DFT results

With r2SCAN+rVV10, we obtain for orthorhombic CuGeO3 a unit-cell volume of 116.9 Å³ and a number of atoms in the cell of 10.
With DFT-PBEsol, we obtain for Ti3MoN2 (space group Imm2, No. 44) a unit cell volume of 146.3 Å³ and a number of formula units Z of 2.
Calculations on Ba3AlHO4 (space group Pnma) with r2SCAN+rVV10 yield a unit cell volume of 613.4 Å³ and a number of atoms in the cell of 36.
Calculations on C13H14CoN2O8S2 (space group P-1) with r2SCAN+rVV10 yield a volume of the conventional unit cell (80 atoms) of 816.8 Å³.
Calculations on HfVPt5NiSi8 (space group Pm, No. 6) with DFT-PBEsol yield a unit cell volume of 236.3 Å³ and a number of atoms in the cell of 16.
Calculations on NbMoCSi (space group P3m1, No. 156) with DFT (r2SCAN) yield a unit-cell volume of 52.84 Å³ and a number of formula units Z of 1.
With DFT (LDA), we obtain for SiGe2N4 (space group P21/m) a unit cell volume of 158.5 Å³ and a number of formula units Z of 2.
With PET-OMAD-S+D3(BJ) (machine-learned potential), we obtain for InGaTe2 (space group Pm, No. 6) a volume of the conventional unit cell (8 atoms) of 240.9 Å³.
With DFT-PBEsol, we obtain for Ti3Cu5Al2 (space group P4/mmm, No. 123) a unit cell volume of 134.1 Å³, a number of formula units Z of 1 and a volume per atom of 13.41 Å³.
With MACE-MPA-0 (machine-learned potential), we obtain for CrNi5 (space group Cmmm) a volume of the conventional unit cell (Z = 2) of 132.7 Å³.
Calculations on KNbSe3 (space group R3m, No. 160) with rSCAN yield a volume of the unit cell (hexagonal axes, 15 atoms) of 414.5 Å³.
Calculations on YPtIn (space group Pnma) with DFT (r2SCAN) yield a volume of the unit cell (Z = 4) of 261.5 Å³.
With DFT-PBEsol, we obtain for In (space group Pm-3m, No. 221) a conventional cell volume of 27.33 Å³ and a number of atoms in the cell of 1.
With DFT (r2SCAN), we obtain for ErMo15C8 (space group P1) a unit cell volume of 305.8 Å³, a number of formula units Z of 1 and a volume per atom of 12.74 Å³.
Calculations on TeAsCl (space group P3m1, No. 156) with BEEF-vdW yield a unit-cell volume (3 atoms) of 87.76 Å³ and a volume per atom of 29.25 Å³.
With DFT-PBE, we obtain for Al7P2As5 (space group R3m, No. 160) a cell volume (hexagonal axes, Z = 3) of 955.3 Å³.
Calculations on CoPtNi6 (space group P4/mmm, No. 123) with DFT-PBEsol yield a cell volume of 88.34 Å³, a number of atoms in the cell of 8 and a volume per atom of 11.04 Å³.
With r2SCAN+U, we obtain for BaCoO2 (space group P3121, No. 152) a volume of the conventional unit cell of 202.0 Å³ and a number of atoms in the cell of 12.
With DFT-PBEsol, we obtain for delta-Cr a volume of the unit cell of 90.21 Å³, a number of atoms in the cell of 8 and a volume per atom of 11.28 Å³.
With DFT (r2SCAN), we obtain for ThCo5 (space group P6/mmm, No. 191) a cell volume (6 atoms) of 84.78 Å³ and a volume per atom of 14.13 Å³.
Calculations on KLu2InTe4 (space group C2/m, No. 12) with HSEsol yield a unit-cell volume of 522.6 Å³ and a number of formula units Z of 2.
With DFT-PBE, we obtain for Nb7Co6B2C6 (space group P6/m, No. 175) a volume of the conventional unit cell (Z = 1) of 238.8 Å³.
With DFT-PBEsol, we obtain for Zr2CoNi (space group P21/m, No. 11) a conventional cell volume of 127.0 Å³ and a number of formula units Z of 2.
Calculations on Mn4Al (space group P41212, No. 92) with DFT (r2SCAN) yield a conventional cell volume of 273.4 Å³ and a number of formula units Z of 4.